DFT results

orthorhombic Al$_3$AsP$_2$ (C222, No. 21), external pressure of 1.5 GPa; DFT-PBEsol; average volume per atom 20.9 Å^3/atom
Al0.875Ga0.125As0.6875P0.3125/GaAs on GaAs(001); HSE06+SOC; band offset CBM(GaAs) − CBM(Al$_{0.875}$Ga$_{0.125}$As$_{0.6875}$P$_{0.3125}$) -0.002 eV; band offset VBM(Al$_{0.875}$Ga$_{0.125}$As$_{0.6875}$P$_{0.3125}$) − VBM(GaAs) -0.616 eV; computed bandgap of Al$_{0.875}$Ga$_{0.125}$As$_{0.6875}$P$_{0.3125}$ 1.922 eV; computed bandgap of GaAs 1.304 eV
W3Ti2Si2C7 (R3m), +2% uniaxial strain along [0001]; DFT-r2SCAN; N(E) within ~0.4 eV of E$_F$ 0.385 states/eV per atom; strain energy per atom 4.383 meV atom⁻¹; axial stress under uniaxial loading (tensile positive) 5.572 GPa
triclinic MnO$_7$P$_2$Zn (P$\bar{1}$, No. 2); r2SCAN+U; Pugh ratio (K/G) 2.56; v$_l$ 7.01 km/s; shear wave velocity 3.55 km/s; Debye velocity 3.98 km/s; Debye temperature (Θ$_D$) 532 K; lower limit of lattice thermal conductivity 1.6 W/(m K)
tetragonal Mg(H$_2$PO$_2$)$_2$·6H$_2$O (P4$_2$/nmc, No. 137); DFT-HSE06; computed direct band gap 7.42 eV; computed energy gap including spin-orbit interaction 7.31 eV
cubic CdMg$_3$S$_4$ (P$\bar{4}$3m, No. 215); DFT-r2SCAN; bulk modulus 60 GPa
rhombohedral K$_3$NpPm$_3$S$_8$ (R$\bar{3}$m, No. 166); r2SCAN+rVV10; per-atom electron population of the occupied K(3p) states 6.0; occupied K 3p band center relative to the valence band maximum -13.23 eV; per-atom electron population of the occupied Pm(5d) states 1.8; per-atom electron population of the occupied Np(6d) states 2.3; per-atom electron population of the occupied Np(5f) states 3.9; occupied Np 5f band center relative to the valence band maximum -0.79 eV
tetragonal AlGa$_3$Pd$_4$Y$_2$ (P$\bar{4}$m2, No. 115); DFT-r2SCAN; ħω_p (intraband, unscreened) 4.68 eV; smallest eigenvalue of the unscreened plasma frequency tensor 3.36 eV; lowest bulk plasmon energy 13.61 eV; plasmonic figure of merit −ε′/ε″ at 633 nm 0.99; solar absorptance at zero transmittance 34 %; luminous transmittance T$_{lum}$ for a 10 nm thin film 44 %
BaPdTe (I41md), Br on Te's site, in the growth that favours it most; r2SCAN+rVV10 with HSE06 band edges; ΔH$_f$ (E$_F$ = E$_{VBM}$ + E$_g$/2) 1.56 eV
monoclinic CCeNa$_2$O$_7$P (P2$_1$/m, No. 11); r2SCAN+U shifted to the HSE06 gap; photon energy at which the direct absorption coefficient reaches 1 μm⁻¹ 5.98 eV; computed blueshift of the absorption onset from the bandgap 1.44 eV; photon energy at which the direct absorption coefficient reaches 10 μm⁻¹ 8.34 eV; α at 589 nm (direct transitions only) 0.00 per μm; theoretical maximum power conversion efficiency of a 0.5 μm thick solar cell from direct absorption 0.0 %
rhombohedral AsGa$_3$O$_7$ (R3m, No. 160); DFT-HSE06; high-frequency dielectric constant 3.30; n 1.82; n$_{max}$ − n$_{min}$ 0.006; reflectance in the transparent region below the gap 0.084; high-frequency polarizability α$_∞$ 13.2 Å³ per formula unit
monoclinic IrPdZr$_2$ (P2$_1$/m, No. 11); DFT-r2SCAN; unscreened plasma frequency 3.85 eV; rms band velocity at the Fermi level 3.88 ×10⁵ m/s; resistivity–mean free path product (ρλ) 13.9 ×10⁻¹⁶ Ω m²; smallest intraband plasma frequency 3.31 eV; maximum plasma frequency 4.36 eV; ρλ along the most favorable axis 11.5 ×10⁻¹⁶ Ω m²